tetragonal Be2Si2C3 [P-4m2, tetragonal] by r2SCAN -> total spin moment 0.00 μB per formula unit
trigonal CuCo2PdTe6 [P-31m, trigonal] by r2SCAN -> magnetic moment 0.00 μB per formula unit
hexagonal Hf3Ta3NiGa2 [P-62m, hexagonal] by r2SCAN -> magnetic moment 0.00 μB per formula unit
CoPt3Ni3 [R3m] by r2SCAN (remark: another spin order may be lower) -> total magnetic moment 5.01 μB per formula unit
Rb2TcOF4 [P4/mmm] by r2SCAN -> net moment 3.00 μB/formula unit
monoclinic CaCo3(P2O7)2 [P21/c, monoclinic] by r²SCAN+U -> magnetic moment 0.00 μB/formula unit
monoclinic Fe3Pt5CoNi [Pm, monoclinic] by TM (remark: another spin order may be lower) -> total magnetic moment 13.72 μB/formula unit
tetragonal BiSb2O4Cl [P4/mmm, tetragonal] by r²SCAN+rVV10 -> total spin moment 0.00 μB/formula unit
hexagonal YAuZn [P63/mmc, hexagonal] by PBE -> magnetic moment per formula unit 0.00 μB
tetragonal Co3Cu4 [I4mm, tetragonal] by r²SCAN+rVV10 (remark: another spin order may be lower) -> magnetic moment 5.51 μB/formula unit
tetragonal BeV2O6 [I41/acd, tetragonal] by r2SCAN -> total spin moment 0.00 μB per formula unit
cubic HfFePb2O6 [Fm-3m, cubic] by r2SCAN (remark: another spin order may be lower) -> total spin moment 4.0 μB/formula unit
trigonal Na2MnTeO6 [P-31c, trigonal] by r²SCAN+U -> net magnetic moment 0.00 μB/formula unit
high-temperature Na2Ti3Cl8 by r²SCAN+rVV10 -> magnetic moment per formula unit 6.00 μB
orthorhombic Fe4Pt3Pd [Cmmm, orthorhombic] by r2SCAN (remark: another spin order may be lower) -> magnetic moment 14.17 μB/formula unit
tetragonal ThTiO4 [I41/a, tetragonal] by r2SCAN -> total spin moment per formula unit 0.00 μB
trigonal LaNi3Sb2O12 [P-3, trigonal] by r2SCAN (remark: the magnetic order is undecided) -> total magnetic moment 3.00 μB/formula unit
rhombohedral Mg5PbBi2 [R3m, rhombohedral] by r2SCAN -> total spin moment 0.00 μB per formula unit
Co3Au3Al2 [Fmmm] by PW91 (remark: another spin order may be lower) -> magnetic moment 2.51 μB/formula unit
trigonal FeAlTeO6 [P-31c, trigonal] by HSE06 -> magnetic moment per formula unit 0.00 μB
magnetite (ferroferric oxide) by PBE0 -> total magnetic moment per formula unit 4.00 Bohr magnetons
orthorhombic Sr7Mg16InO24 [Fmm2, orthorhombic] by PBE0 (remark: the magnetic order is undecided) -> net magnetic moment 1.00 μB per formula unit
triclinic Ba2CBi [P1, triclinic] by r²SCAN+rVV10 -> magnetic moment per formula unit 0.00 μB
KNi3P2 [C2/m] by r2SCAN -> magnetic moment 0.00 μB per formula unit
BaTa2O6 [Pbam] by r2SCAN -> magnetic moment 0.00 μB per formula unit
cubic KNaNi2F6 [Fm-3m, cubic] by r²SCAN+U -> magnetic moment 0.00 μB per formula unit
MnV2Co6Ge3 [Immm] by r2SCAN (remark: another spin order may be lower) -> net moment 11.00 μB/formula unit
KInW2O8 [R-3] by r2SCAN -> total spin moment 0.00 μB/formula unit
grumiplucite (Bi2HgS4) by r2SCAN -> magnetic moment 0.00 μB per formula unit
cubic Sc3PbB [Pm-3m, cubic] by r2SCAN -> magnetic moment 0.00 μB/formula unit
rhombohedral TlAg3O3 [R3m, rhombohedral] by r2SCAN -> total moment μ_tot 0.00 μB per formula unit
rhombohedral MnMo2O7 [R-3m, rhombohedral] by r²SCAN+U (remark: the magnetic order is undecided) -> magnetic moment 5.0 μB/formula unit